DFT results

FeAs₄ (C2/m) was studied in optPBE-vdW, where its volume of the unit cell (Z = 2) equals 190.3 Å³ and its volume per atom equals 19.03 Å³. KAgO (P42/mmc) was studied in r2SCAN, where its unit cell volume equals 121.8 Å³, its number of atoms in the cell equals 6 and its volume per atom equals 20.30 Å³. Within PBE0, LiLuO₂ (R3̄m) is found to have a conventional cell volume (hexagonal axes, Z = 3) of 139.1 Å³ and a volume per atom of 11.59 Å³. RuCo₂GeSi₂ (Amm2) was studied in HSE06 (remark: doubtful), where its conventional cell volume (12 atoms) equals 141.0 Å³.